{"formula": "C15 Pt₂La", "xc": "r²SCAN", "magnetic moment per formula unit [μB]": 0.00}